Computed values

Formula; Space group; System; Theory; Remark; Result
orthorhombic RuMo2Nb3; Cmmm; +1.5% biaxial strain in the (001) plane, other dimensions held; PET-OMAD-S (machine-learned potential); -; "energy relative to the unstrained cell 11.05 meV/atom; mean in-plane stress, positive in tension 7.148 GPa"
BaLaMn2S5; P4/mmm; +1.5% biaxial strain in the (001) plane, other dimensions held; PBEsol; doubtful; energy relative to the unstrained cell 4.738 meV/atom